First-principles data

rubidium yttrium bismuth selenide Rb2YBiSe4 (#10) by r2SCAN+rVV10 => rms displacement u_rms of Rb along [100] at T = 298 K 0.137 Å, rms displacement of Rb along the b axis at 298 K 0.135 Å, r.m.s. amplitude of thermal vibration of Rb along the c-axis at T = 298 K 0.122 Å, rms displacement u_rms of Y along [100] at T = 298 K 0.097 Å, rms displacement of Y along the b axis at 298 K 0.092 Å, r.m.s. amplitude of thermal vibration of Y along the c-axis at T = 298 K 0.102 Å
barium neodymium cobalt sulfide BaNd2CoS5 (#140) by r²SCAN => r.m.s. amplitude of thermal vibration of S along the c-axis at T = 298 K 0.099 Å, rms displacement of S perpendicular to c at 298 K 0.102 Å
O10Te2V2Zn (#2) by r²SCAN => rms displacement u_rms of Te along [100] at T = 298 K 0.077 Å, rms displacement of Te along the b axis at 298 K 0.071 Å, r.m.s. amplitude of thermal vibration of Te along the c-axis at T = 298 K 0.078 Å, rms displacement u_rms of O along [100] at T = 298 K 0.095 Å, rms displacement of O along the b axis at 298 K 0.086 Å, r.m.s. amplitude of thermal vibration of O along the c-axis at T = 298 K 0.091 Å
CoO2 (C2/m) by r2SCAN+U+rVV10 => rms displacement u_rms of Co along [100] at T = 298 K 0.056 Å, rms displacement of Co along the b axis at 298 K 0.057 Å, r.m.s. amplitude of thermal vibration of Co along the c-axis at T = 298 K 0.077 Å, rms displacement u_rms of O along [100] at T = 298 K 0.072 Å, rms displacement of O along the b axis at 298 K 0.072 Å, r.m.s. amplitude of thermal vibration of O along the c-axis at T = 298 K 0.082 Å
CaOSeZn (#186) by r²SCAN => r.m.s. amplitude of thermal vibration of Ca along the c-axis at T = 298 K 0.120 Å, rms displacement of Ca perpendicular to c at 298 K 0.090 Å, r.m.s. amplitude of thermal vibration of Zn along the c-axis at T = 298 K 0.095 Å, rms displacement of Zn perpendicular to c at 298 K 0.107 Å, r.m.s. amplitude of thermal vibration of O along the c-axis at T = 298 K 0.093 Å, rms displacement of O perpendicular to c at 298 K 0.098 Å
strontium erbium oxide SrEr2O4 (#62) by r²SCAN => rms displacement u_rms of Sr along [100] at T = 298 K 0.078 Å, rms displacement of Sr along the b axis at 298 K 0.075 Å, r.m.s. amplitude of thermal vibration of Sr along the c-axis at T = 298 K 0.079 Å, rms displacement u_rms of Er along [100] at T = 298 K 0.066 Å, rms displacement of Er along the b axis at 298 K 0.058 Å, r.m.s. amplitude of thermal vibration of Er along the c-axis at T = 298 K 0.063 Å
magnesium zinc oxide Mg2ZnO3 (#36) by r²SCAN => rms displacement u_rms of O along [100] at T = 298 K 0.078 Å, rms displacement of O along the b axis at 298 K 0.077 Å, r.m.s. amplitude of thermal vibration of O along the c-axis at T = 298 K 0.083 Å
RhSbO4 (P21/c) by r²SCAN => rms displacement u_rms of O along [100] at T = 298 K 0.077 Å, rms displacement of O along the b axis at 298 K 0.084 Å, r.m.s. amplitude of thermal vibration of O along the c-axis at T = 298 K 0.077 Å
calcium manganese selenide Ca5MnSe6 (#12) by r2SCAN+rVV10 => rms displacement u_rms of Ca along [100] at T = 298 K 0.096 Å, rms displacement of Ca along the b axis at 298 K 0.095 Å, r.m.s. amplitude of thermal vibration of Ca along the c-axis at T = 298 K 0.096 Å, rms displacement u_rms of Mn along [100] at T = 298 K 0.127 Å, rms displacement of Mn along the b axis at 298 K 0.128 Å, r.m.s. amplitude of thermal vibration of Mn along the c-axis at T = 298 K 0.128 Å
La2Cu2O5 (C2/m) by r²SCAN => rms displacement u_rms of La along [100] at T = 298 K 0.072 Å, rms displacement of La along the b axis at 298 K 0.067 Å, r.m.s. amplitude of thermal vibration of La along the c-axis at T = 298 K 0.077 Å, rms displacement u_rms of Cu along [100] at T = 298 K 0.071 Å, rms displacement of Cu along the b axis at 298 K 0.069 Å, r.m.s. amplitude of thermal vibration of Cu along the c-axis at T = 298 K 0.072 Å
AgBiP2Se6 (R-3) by r2SCAN+rVV10 => r.m.s. amplitude of thermal vibration of Se along the c-axis at T = 298 K 0.200 Å, rms displacement of Se perpendicular to c at 298 K 0.141 Å
AgAlGeSe4 (#82) by r2SCAN+rVV10 => r.m.s. amplitude of thermal vibration of Ag along the c-axis at T = 298 K 0.156 Å, rms displacement of Ag perpendicular to c at 298 K 0.151 Å, r.m.s. amplitude of thermal vibration of Al along the c-axis at T = 298 K 0.108 Å, rms displacement of Al perpendicular to c at 298 K 0.117 Å, r.m.s. amplitude of thermal vibration of Ge along the c-axis at T = 298 K 0.103 Å, rms displacement of Ge perpendicular to c at 298 K 0.101 Å
Cu2S3Si (#36) by r²SCAN => rms displacement u_rms of S along [100] at T = 298 K 0.087 Å, rms displacement of S along the b axis at 298 K 0.087 Å, r.m.s. amplitude of thermal vibration of S along the c-axis at T = 298 K 0.086 Å
titanium cobalt phosphide TiCoP (#62) by r²SCAN => rms displacement u_rms of P along [100] at T = 298 K 0.056 Å, rms displacement of P along the b axis at 298 K 0.054 Å, r.m.s. amplitude of thermal vibration of P along the c-axis at T = 298 K 0.059 Å